Simulation summary

## iron(II) diphosphate (Fe2P2O7) in P-1
r²SCAN+U results
elastic constant C44: 67.3 GPa
elastic constant C55: 58.6 GPa
elastic constant C66: 82.4 GPa
elastic constant C14: -5.7 GPa
elastic constant C15: 12.9 GPa
elastic constant C16: 13.6 GPa

## LiLuW2O8 in P2/c
r2SCAN results
one-dimensional rms displacement of Li atoms at 298 K: 0.144 Å
one-dimensional rms displacement of Lu atoms at 298 K: 0.084 Å
one-dimensional rms displacement of W atoms at 298 K: 0.072 Å
one-dimensional rms displacement of O atoms at 298 K: 0.094 Å